r2SCAN with hybrid band edges predicts that amorphous Y0.6Al0.4O1.5 on GaN (remark: a learned potential made the glass) has a valence-edge offset (hole barrier) of 1.187 eV. r2SCAN+rVV10 with HSE06 band edges gives single-layer Bi2Se3/Ti3C2Cl2 (remark: this method failed a lab check: a barrier's change between two contacts, against spectra) a p-type barrier height of 1.546 eV. r2SCAN with HSE06 band edges predicts that Pd3Sr on amorphous SiO2 (remark: a learned potential made the glass; doubtful) has a p-type barrier height of 5.803 eV. r2SCAN with HSE06 band edges gives largely disordered OsZr/ZrO2, interfacial oxygen 7 nm⁻² (remark: a learned potential made the glass; doubtful) a p-type barrier height of 4.139 eV. r2SCAN with HSE06 band edges predicts that crystalline ZrAlC2 on amorphous HfSiO4 (remark: a learned potential made the glass; doubtful) has a p-type barrier height of 4.823 eV. r2SCAN with HSE06 band edges gives Mg3W/HfO2 (remark: a learned potential made the glass; doubtful) a p-type barrier height of 4.577 eV. r2SCAN with hybrid band edges predicts that amorphous Ti0.6Hf0.4O1.45N0.36 on 4H-SiC (remark: a learned potential made the glass) has a valence-edge offset (hole barrier) of 1.067 eV. r2SCAN+rVV10 with HSE06 band edges predicts that single-layer BiOBr/RuAl (110) (remark: this method failed a lab check: a barrier's change between two contacts, against spectra) has a p-type barrier height of 3.52 eV. r2SCAN with hybrid band edges gives Nb0.6Ti0.4O2.3 on top of 4H-SiC (remark: a learned potential made the glass) a valence-edge offset (hole barrier) of 2.153 eV. r2SCAN with HSE06 band edges predicts that CuNi/ZrO2 (remark: a learned potential made the glass; doubtful) has a p-type barrier height of 3.621 eV. r2SCAN with HSE06 band edges gives largely disordered Pb on amorphous HfO2 with 7 O/nm² between them (remark: a learned potential made the glass; doubtful) a p-type barrier height of 3.14 eV. r2SCAN with HSE06 band edges gives Pt3Tc on amorphous ZrO2 (remark: a learned potential made the glass; doubtful) a p-type barrier height of 3.10 eV.